{"compound": "TlTb4Te3", "space_group": "P2/c, monoclinic", "system": "U: 5, valence: 3", "method": "r²SCAN+U, with Tb³⁺ and U = 5 eV", "position of the highest filled 4f level by r2SCAN+U [eV]": -4.8, "position of the lowest empty 4f level by r2SCAN+U [eV]": 1.3}